| Crystal | Symmetry | System | Method | Result |
|---|---|---|---|---|
| Al₂AsSb | #122 | - | GGA-PBEsol | lowest zone-center optical phonon frequency (negative if imaginary) 72.50 cm-1 |
| GePbSi2C3Sn | Cm | - | GGA-PBEsol | lowest zone-center optical phonon frequency (negative if imaginary) 94.43 cm-1 |
| ZnRu₂La₂ | #71 | - | GGA-PBEsol | lowest zone-center optical phonon frequency (negative if imaginary) 57.58 cm-1 |
| Zn₃Hg₃S₄Se₂ | #156 | - | r²SCAN | lowest zone-center optical phonon frequency (negative if imaginary) 18.61 cm-1; κl,avg (300 K) 1.313 W/mK; lattice contribution to the thermal conductivity normal to the c axis at room temperature 1.672 W/mK; mean phonon thermal conductivity κph at room temperature, excluding phonon-isotope scattering 1.337 W/mK |
| Al₃BN₄ | #215 | +0.5% (110) biaxial strain | GGA-PBEsol | lowest zone-center optical phonon frequency (negative if imaginary) 329.8 cm-1; relative permittivity εr (electronic contribution, averaged over directions) 4.907; long-wavelength index of refraction (isotropic average) 2.215 |
| Pb₂SeTe | #25 | uniaxial strain ε = +1.6% along [010] | LDA | lowest zone-center optical phonon frequency (negative if imaginary) -49.23 cm-1 |
| SiF₄ | #217 | 6 GPa | HSE06+D3 | lowest zone-center optical phonon frequency (negative if imaginary) 205.6 cm-1 |
| Mg2Cd2HgTe5 | Imm2 | +0.8% biaxial strain in the (100) plane | GGA-PBEsol | lowest zone-center optical phonon frequency (negative if imaginary) 23.09 cm-1 |
| Rb₂CsI₃ | #164 | - | HSE06 | lowest zone-center optical phonon frequency (negative if imaginary) 33.35 cm-1 |
| Al₆PdLu₂ | #164 | - | GGA-PBEsol | lowest zone-center optical phonon frequency (negative if imaginary) 83.26 cm-1; phonon-limited in-plane resistivity ρab at room temperature 31.29 μΩ-cm; phonon resistivity ρph parallel to c at room temperature 33.12 μΩ-cm; EPC constant λ 0.550; mean free path of electrons at room temperature 5.479 nm |
| ZnInGaTe4 | I-4 | - | r²SCAN | lowest zone-center optical phonon frequency (negative if imaginary) 54.56 cm-1 |
| NiFeCu₂Co₆ | #38 | - | EAM (force field) | lowest zone-center optical phonon frequency (negative if imaginary) 60.45 cm-1 |
| Ti₂Se | #194 | - | CHGNet 0.3.0 (machine-learned potential) | lowest zone-center optical phonon frequency (negative if imaginary) 55.84 cm-1 |
| HZnOF | #62 | - | r²SCAN | lowest zone-center optical phonon frequency (negative if imaginary) 71.21 cm-1 |
| Ti2Sn | I4/mmm | - | optB88-vdW | lowest zone-center optical phonon frequency (negative if imaginary) 184.0 cm-1 |
| TaIrPtZn | I-4m2 | - | GGA-PBEsol | lowest zone-center optical phonon frequency (negative if imaginary) 120.7 cm-1 |
| GaInAl₂PSb₃ | #38 | - | PET-MAD-S 1.6 (machine-learned potential) | lowest zone-center optical phonon frequency (negative if imaginary) 28.35 cm-1 |
| LaCo3Pd2 | Cmmm | -1% uniaxial strain along [010] | MACE-MPA-0 (machine-learned potential) | lowest zone-center optical phonon frequency (negative if imaginary) 76.12 cm-1 |
| Hg₃ZnSe₄ | #38 | - | PET-MAD-S 1.6 (machine-learned potential) | lowest zone-center optical phonon frequency (negative if imaginary) 16.30 cm-1 |
| Zn₂HgCdS₄ | #82 | in the CdHgZn₂Se₄ lattice | Stillinger-Weber (force field) | lowest zone-center optical phonon frequency (negative if imaginary) 101.7 cm-1 |
| WZrN₂ | #174 | - | GGA-PBEsol | lowest zone-center optical phonon frequency (negative if imaginary) 150.9 cm-1; phonon-limited in-plane resistivity ρab at room temperature 34.93 μΩ-cm; phonon resistivity ρph parallel to c at room temperature 54.17 μΩ-cm; EPC constant λ 0.310; mean free path of electrons at room temperature 10.55 nm |
| Bi₂SrBaS₅ | #8 | - | r²SCAN | lowest zone-center optical phonon frequency (negative if imaginary) 50.47 cm-1; relative permittivity εr (electronic contribution, averaged over directions) 8.318; long-wavelength index of refraction (isotropic average) 2.884 |
| TlNaSe₂ | #187 | - | WC | lowest zone-center optical phonon frequency (negative if imaginary) 66.75 cm-1 |
| SiBr₃ | #148 | 2 GPa | HSE06+D3 | lowest zone-center optical phonon frequency (negative if imaginary) 33.65 cm-1 |
| Mg2Zn2Se3Te | C2 | on the lattice of Cd2Zn2Se3Te | GGA-PBEsol | lowest zone-center optical phonon frequency (negative if imaginary) 66.18 cm-1 |
| Al₃PtRu₂ | #65 | 4.5 GPa | HSE06 | lowest zone-center optical phonon frequency (negative if imaginary) 117.4 cm-1 |
| AgSO₄ | #2 | +1.5% (010) biaxial strain | r²SCAN | lowest zone-center optical phonon frequency (negative if imaginary) 64.27 cm-1 |
| RuNiCaSi₂ | #119 | in the CaPdRuSi₂ lattice | r²SCAN | lowest zone-center optical phonon frequency (negative if imaginary) 172.4 cm-1 |
| monoclinic CBr4 | C2/c | at 2 GPa | PET-OMAD-S+D3(BJ) (machine-learned potential) | lowest zone-center optical phonon frequency (negative if imaginary) 14.89 cm-1 |
| WSCl₄ | #2 | 1.5 GPa | HSE06+D3(BJ) | lowest zone-center optical phonon frequency (negative if imaginary) 55.58 cm-1 |
| Sn₂CdAs₂ | #166 | strained +1.5% in shear between [11-20] and [1-100] | GGA-PBEsol | lowest zone-center optical phonon frequency (negative if imaginary) 62.63 cm-1 |
| CuNiCoNb | #47 | - | HSE06 | lowest zone-center optical phonon frequency (negative if imaginary) 139.2 cm-1 |